Sc₂TiInC (P4/mmm) was studied in DFT-r2SCAN, where its imaginary dielectric function ε2 (interband only) at 3 eV equals 15 and its imaginary dielectric function ε2 (interband only) at 5 eV equals 8.7.
Within r2SCAN+rVV10 with HSE06 band edges, InGaAs₂(100) [zincblende (110)] on ZnGa₂Te₄(100) is found to have a ΔEv (InGaAs₂ relative to ZnGa₂Te₄) of 0.67 eV and a ΔEc (InGaAs₂ relative to ZnGa₂Te₄) of -0.31 eV.
Within DFT-r2SCAN, Co₃BeSi₄ (R3m) is found to have a density of 5.37 g/cm³, a crystal binding energy relative to isolated atoms of 4.95 eV/atom and a D(EF) of 0.456 per eV per atom.
MgTaCo2 (Fm-3m) was studied in DFT-r2SCAN, where its imaginary dielectric function ε2 (interband only) at 0.5 eV equals 14, its imaginary dielectric function ε2 (interband only) at 0.75 eV equals 12, its imaginary dielectric function ε2 (interband only) at 1 eV equals 14, its imaginary dielectric function ε2 (interband only) at 1.25 eV equals 20, its imaginary dielectric function ε2 (interband only) at 1.5 eV equals 23 and its imaginary dielectric function ε2 (interband only) at 2 eV equals 24.
Within DFT-r2SCAN, Sc₂CoIn₈ (P4/mmm) is found to have an electronic density of states at the Fermi level N(EF) of 0.39 per eV per atom.
Within DFT-r2SCAN, Mg₃SiO₄F₂ norbergite is found to have a formation energy of -3.32 eV/atom.
La2MgSi2 (P4/mbm) was studied in DFT-r2SCAN, where its position of the reflectivity dip equals 400 nm and its reflectance at the dip equals 46 %.
Within vdW-DF3-opt2, AlB2-type NbB₂ (+1.6% biaxial strain in the (10-10) plane) is found to have a DOS within ~0.2 eV of EF of 0.362 states/eV per atom, an average Fermi velocity of 7.868 10⁵ m/s, an elastic strain energy of 8.862 meV/atom and a mean biaxial stress (tension positive) of 9.527 GPa.
Within DFT-r2SCAN, Y₄Ir₄Ga (C2/m) is found to have a worst-axis ρ0λ of 43.2 ×10⁻¹⁶ Ω m².
Within r2SCAN+rVV10 with HSE06 band edges, P63mc MoN(10-10) on Fd-3m Si(110) (remark: this method failed a lab check: a barrier's change between two metals on one substrate) is found to have an n-type barrier height of 0.25 eV and a p-type barrier height of 0.87 eV.
The Ga vacancy (V_Ga) in InGa₇N₈ (Cm) (site 2a at 0.09 0 0.67, in equilibrium with the phases into which the crystal would decompose) was studied in r2SCAN with HSE06 band edges (remark: further charges may be stable), where its energy of formation for net charge -3 with the electron chemical potential at the VBM equals 11.43 eV.
Li₄Y₃BiSe₈ (R3̄m) was studied in r2SCAN shifted to the HSE06 gap + spin-orbit coupling, where its n⊥c (λ = 589 nm) equals 3.05 and its refractive index for 589 nm light polarised parallel to the c-axis equals 2.87.